First-principles data

1. Ti₃SiC₂(0001) [P6₃/mmc]/ScNbO₄(010) [P2/c] junction: r2SCAN+rVV10 minimum interfacial distance 1.94 angstrom, interface dipole 1.26 eV
2. La₂Pd₄InSi₃ [P4̄m2, no. 115]: DFT (r2SCAN) worst-axis resistivity scaling figure of merit ρ_0 × λ 30.0 ×10⁻¹⁶ Ω m²